First-principles data

Within r2SCAN meta-GGA, N$_2$ThV in Pnma is found to have a magnetic moment of 0.00 μB per formula unit.
Within DFT (PBEsol), Ag$_2$CoCu in P4/mmm (remark: another spin order may be lower) is found to have a magnetic moment of 1.70 μB per formula unit.
Ce$_2$LuO$_6$Y in P3m1 was studied in DFT (PBEsol) (remark: another spin order may be lower), where its magnetic moment equals 2.0 μB per formula unit.
CdSiTe$_3$ in I$\bar{4}$2d was studied in r2SCAN+rVV10, where its magnetic moment equals 0.00 μB per formula unit.